{"formula": "gamma-TiH", "sg": "P42/mmc", "xc": "PET-OMat-S (machine-learned potential)", "unit cell volume [Å³]": 40.16, "number of formula units Z": 2}
{"formula": "gallium scandium aluminum nitride GaSc3AlN5", "sg": "P1", "xc": "r²SCAN", "volume of the conventional unit cell (10 atoms) [Å³]": 129.5}
{"formula": "lanthanum manganese silicide LaMn2Si2", "sg": "I4/mmm", "xc": "GGA-PBEsol", "unit cell volume (10 atoms) [Å³]": 164.7, "volume per atom [Å³]": 16.47}
{"formula": "InGaSSe", "sg": "R3m", "xc": "r2SCAN+D3(BJ)", "unit-cell volume (hexagonal axes) [Å³]": 606.6, "number of formula units Z": 6}
{"formula": "zirconium molybdenum sulfide ZrMoS4", "sg": "Cm", "xc": "GFN1-xTB (tight binding)", "remark": "doubtful: it relaxed to a cell whose proportions differ from the given one's by over 8%", "cell volume [Å³]": 231.8, "number of formula units Z": 2}
{"formula": "lead tin titanium oxide Pb2SnTiO6", "sg": "P4/mmm", "xc": "SevenNet-0 (machine-learned potential)", "volume of the unit cell [Å³]": 133.1, "number of formula units Z": 1}
{"formula": "Nb-Ni-In compound NbNi2In", "sg": "P4/mmm", "xc": "GGA-PBE", "volume of the conventional unit cell (Z = 1) [Å³]": 62.20}
{"formula": "Cu3SeSCl2", "sg": "C2", "xc": "GGA-PBEsol", "cell volume (Z = 4) [Å³]": 583.2, "volume per atom [Å³]": 20.83}
{"formula": "MgIr2Ga", "sg": "P4/mmm", "xc": "SCAN+rVV10", "unit cell volume [Å³]": 54.29, "number of atoms in the cell": 4}
{"formula": "Y-Nb-Ru compound YNb2Ru3", "sg": "P4/mmm", "xc": "r2SCAN+SOC", "unit-cell volume (Z = 1) [Å³]": 103.5}
{"formula": "RbI2", "sg": "P-1", "xc": "rev-vdW-DF2", "conventional cell volume (Z = 4) [Å³]": 563.0, "volume per atom [Å³]": 46.92}
{"formula": "Ba3In2O5F2", "sg": "I4/mmm", "xc": "r²SCAN", "volume of the unit cell (Z = 2) [Å³]": 400.9}
{"formula": "La8GeSb5", "sg": "I-4", "xc": "r2SCAN+rVV10", "unit cell volume [Å³]": 892.1, "number of formula units Z": 2}
{"formula": "Pb2Hg2Se3Te", "sg": "R3m", "xc": "PET-OMAD-S (machine-learned potential)", "conventional cell volume (hexagonal axes) [Å³]": 828.7, "number of formula units Z": 3}
{"formula": "hafnium titanium vanadium oxide Hf2TiVO8", "sg": "P2", "xc": "r²SCAN", "volume of the unit cell [Å³]": 149.9, "number of atoms in the cell": 12}
{"formula": "lead titanium zirconium oxide Pb2TiZrO6", "sg": "Pmm2", "xc": "HSE", "cell volume [Å³]": 138.6, "number of atoms in the cell": 10}